DFT results

HSE06 hybrid DFT gives Ca1 K2 Mg1 P2 (space group Ibam) a computed bandgap of 2.31 eV. Boltzmann equation in r2SCAN predicts that Ag1 Ca1 O4 V1 (space group Pnma) has a relative coherence contribution to the lattice thermal conductivity at room temperature (BTE, r2SCAN) of 30.20 %, a r2SCAN anisotropy ratio (max/min) of the lattice thermal conductivity κL at room temperature of 1.51, a κ_lat along the lowest-conductivity axis (T = 300 K, r²SCAN) of 1.51 W m-1 K-1, a mean relative phonon linewidth at room temperature (r2SCAN) of 7.2 % and a κl,avg (300 K, phonon BTE, r2SCAN) of 1.77 W m-1 K-1. r2SCAN+rVV10 predicts that Cu2 Fr2 Te4 Ti1 (space group C222) has a convex hull distance ΔE_hull of 0.0 meV/atom, a mass density of 6.36 g/cc and an E_form (SOC) of -0.830 eV per atom. r2SCAN meta-GGA predicts that La(CO3)F (space group P-62m) (remark: signs depend on the cell's orientation) has a second harmonic generation (SHG) coefficient d11 of 0.89 pm/V. r2SCAN meta-GGA predicts that CaH2P2O7 (space group C2/c) (at 300 K) has a frequency ω at which the normalized cumulative κL reaches 50% of 57 cm⁻¹. r2SCAN meta-GGA predicts that TaV3Ga2C2 (space group P3m1) has a bulk modulus B of 191 GPa. r2SCAN meta-GGA predicts that O4 Si1 Sn1 (space group P2_1/c) has a volume per atom of 9.8 Å^3/atom. r2SCAN meta-GGA gives B3 Be3 F4 Na1 O9 Sr3 (space group R3m) (T = 300 K) a third-order anharmonic force in classically sampled thermal configurations as a percent of the harmonic force of 14, a 4ph percentage of the scattering rate of heat-carrying modes of 18 and a tunnelling contribution as a percentage of thermal conductivity of 30. HSE06 hybrid DFT predicts that the point defect Sn_Al in w-aluminium nitride has a total magnetic moment in charge state +1 of 0 Bohr magnetons and a total magnetic moment in charge state -1 of 0 Bohr magnetons. r2SCAN+DMFT at 600 K with a fixed double counting, paramagnetic gives As4 Ni4 Ti3 (space group Pm) a DMFT-calculated electronic gap of the paramagnet of 0.0 eV, a mass renormalisation factor within DMFT of 1.22, a maximum DMFT instantaneous local moment √⟨m_z²⟩ of 1.58 Bohr magnetons and a largest long-lived local moment of the paramagnet along a single axis from dynamical mean-field theory of 0.09 Bohr magnetons. r2SCAN meta-GGA gives Rh3 Ti1 Zr2 (space group Immm) (remark: metallic, and in good metals electrons carry most of the heat) a bulk-to-shear modulus ratio of 2.85, a vl of 5.51 km s⁻¹, a vt of 2.69 km s⁻¹, a Debye velocity of 3.03 km s⁻¹, a Debye characteristic temperature of 350 K and a theoretical minimum κL of 0.92 W m-1 K-1. r2SCAN meta-GGA predicts that Sc6Rh7Al16 (space group Fm-3m) has a Sc-3d N(EF) per eV per Sc atom of 1.09, a Rh-4d N(EF) per eV per Rh atom of 0.33 and an Al-3p N(EF) per eV per Al atom of 0.22.